Computed values

Calculations on zinc tin nitride (R3m) with PBE+D3(BJ) yield a unit cell volume (hexagonal axes) of 164.8 Å³ and a number of formula units Z of 3.
Calculations on PbCu2CdTe3Se (Cm) with r²SCAN+rVV10 yield a unit cell volume (Z = 2) of 465.4 Å³.